SrCuSb (No. 194), neodymium dopant on a strontium site / r²SCAN+rVV10 with HSE06 band edges / unpaired electron count excluding 4f shells at charge +1: 0.00 / unpaired electron count excluding 4f shells at charge 0: 1
MgHf4Rh5 (No. 123) / DFT (r2SCAN) / reflectance at a wavelength of 450 nm: 34 % / reflectance at a wavelength of 550 nm: 40 % / reflectance at a wavelength of 633 nm: 50 % / reflectance at a wavelength of 650 nm: 53 %
Rb2PuHfTe4 (No. 10) / r²SCAN+rVV10 / total magnetic moment per atom: 0.00 Bohr magnetons per atom
Sr3NiRhO6 (No. 167) / hybrid DFT (HSE06) / calculated smallest direct band-gap energy E_g,dir: 1.53 eV
C4H6FKN2O6S (No. 2), conduction electrons / r²SCAN + SOC (remark: The electrons are so heavy that they may hop rather than move in bands, which the calculation assumes) / absolute Seebeck coefficient S(T = 600 K) at doping level N = 1e+18 cm⁻³: -764 μV K⁻¹ / absolute Seebeck coefficient S(T = 600 K) at doping level N = 1e+19 cm⁻³: -565 μV K⁻¹ / absolute Seebeck coefficient S(T = 600 K) at doping level N = 1e+20 cm⁻³: -366 μV K⁻¹ / absolute Seebeck coefficient S(T = 600 K) at doping level N = 1e+21 cm⁻³: -161 μV K⁻¹
Co3Pt2 (No. 43) / DFT (r2SCAN) / average Bader volume of Co: 10.1 Å3 / average Bader volume of Pt: 17.3 Å3
RbBeCmF6 (No. 11) / r²SCAN shifted to the HSE06 gap / photon energy hν at the 1 per micron onset of direct absorption: 7.67 eV / calculated energy difference ΔE (absorption onset minus band gap): 0.12 eV / photon energy hν at the 10 per micron onset of direct absorption: 9.34 eV / absorption coefficient at 589 nm from direct transitions: 0.00 per μm / photovoltaic efficiency limit of a 0.5 μm film from direct optical transitions: 0.0 %
Tm4NiTl (No. 216) / Meep, on r²SCAN / wire-grid PER at 365 nm: 23.9 dB / TM transmittance of the wire-grid polarizer at 365 nm: 66 %
Ag3SbS4 (No. 31) / DFT (r2SCAN) / stiffness coefficient c44: 10.1 GPa / stiffness coefficient c55: 10.8 GPa / stiffness coefficient c66: 9.8 GPa
CaZrFe4Si4 (P4/mmm), neutral Si vacancy (4-fold site), 40-atom cell / DFT (r2SCAN) (remark: doubtful: it relaxed to a cell whose proportions differ from the given one's by over 8%) / electronic DOS in a window of about ±0.4 eV centered on the Fermi energy: 0.506 states/eV per atom / electron spin polarization in an energy window around E_F: -17.73 % / net spin magnetic moment per cell: 39.15 μ_B / maximum site-projected spin moment: 2.717 μ_B
amorphous C46H32Si22 (2.333 g/cc) / DFT (r2SCAN) (remark: a learned potential made the glass) / zero-frequency dielectric constant: 7.063
Pd2NiSi2 (No. 156) / MACE-MPA-0 (machine-learned potential) / volume per atom: 15.5 A^3/atom
cobalt hydroxychloride(31-1) surface (No. 12), Co2O4H4-terminated, with OHCl beneath, from the bulk band edges / r²SCAN+U / E_vac − E_CBM: 2.39 eV
LiLu2NbO6 (No. 146), lattice parameters set to LiLa2NbO6 values / optB86b-vdW / calculated smallest valence-to-conduction band gap at the same k-point: 3.160 eV
PdAl2 (No. 225) / HSE12s (remark: doubtful) / electronic DOS in a window of about ±0.4 eV centered on the Fermi energy: 0.285 states/eV per atom
TaNbRu6 (No. 123) / DFT (r2SCAN) / electronic DOS in a window of about ±0.2 eV centered on the Fermi energy: 1.091 states/eV per atom